With a search for hops corrected in HSE06 (with a learned potential, which alone relaxed some or all structures), we obtain for Ca7In2O10 [P-1, triclinic] (ion: Cu, by: interstitial, directions: 1) a HSE06 migration barrier of interstitial Cu along the lowest-energy path of 4.05 eV.

With DFT-r2SCAN, we obtain for NiPd6Zn [P4/mmm, tetragonal] a K0 of 176 GPa.

With DFT-r2SCAN, we obtain for Ca2YPtO6 [P21/c, monoclinic] a size of the spin moment per platinum atom with spin-orbit interaction included of 0.14 μB and a total spin magnetization with SOC of 0.42 μB per formula unit.

Calculations on the neutral C_i defect in CaRu2P2 [I4/mmm, tetragonal] (25-atom supercell) with optB88-vdW yield a density of states N(E) averaged over approximately EF ± 0.4 eV of 0.338 states/eV per atom.

With DFT-r2SCAN, we obtain for Ba3NpN4 [Pmn21, orthorhombic] an electron effective mass m* of 2.50 m_0.

Calculations on Sc4CoAu3 [P4/mmm] with DFT-r2SCAN yield an on-site magnetic moment m_Co of 1.53 μB.

Calculations on Y3Au4Zn4 [Immm, orthorhombic] with DFT-r2SCAN yield a lightness (L*) of 83, a CIELAB a* (+ red, − green) of 1, a b* of 12 and a CIELAB chroma C* of 12.

Calculations on the (101) alpha-ZnP2 surface [P43212, tetragonal] (Zn (out of ZnP) termination above P (out of ZnP) and P, from the bulk band edges) with DFT-r2SCAN yield a valence band maximum below the vacuum level of 5.3 eV.

Calculations on BiAl2Se4 [P4/nnc, tetragonal] with a photodiode's simulation (drift-diffusion, with HSE06's gap and AMSET on r2SCAN's bands) yield a photodiode 3 dB bandwidth of 0.31 GHz, a product of 3 dB bandwidth and QE of 0.31 GHz, a saturation photocurrent density of 27.6 A/cm² and a quantum efficiency at a wavelength of 355 nm of 100 %.

With DFT-r2SCAN, we obtain for ZrPdZn2 [Pmmn] a K0 of 125 GPa.

With DFT-r2SCAN, we obtain for Dy2Ni3B6 [Cmmm, orthorhombic] an average Bader charge of Dy of 1.72 e, an average Bader charge of Ni of -0.13 e and an average Bader charge of B of -0.51 e.

Calculations on the (100) ZnBe3Se4 surface [Pmn21, orthorhombic] with DFT-r2SCAN yield a specific surface energy of 0.5 J/m^2.